Computed values

compound  space group  functional  remark  net moment [μB/formula unit]
Hf3AlC  No. 63  r²SCAN  -  0.00
NbCl4  C2/m  r2SCAN+rVV10  -  0.00
LaScMn6Rh6P8  No. 187  r²SCAN  another spin order may be lower  12.77
CsHf2N3  No. 164  r²SCAN  -  0.00